When Hf2TiN (Immm) is calculated with r²SCAN, the average Bader charge of Hf is 0.68 e, the average Bader charge of Ti is 0.76 e and the average Bader charge of N is -2.12 e.